DFT results

MACE-MPA-0 (machine-learned potential) run on orthorhombic Na2NiSe2 (No. 36) finished: cell volume V (20 atoms) = 435.3 Å³
r²SCAN run on tetragonal CaRuInGe2 (No. 129) finished: volume of the conventional unit cell (Z = 2) = 211.5 Å³, volume per atom = 21.15 Å³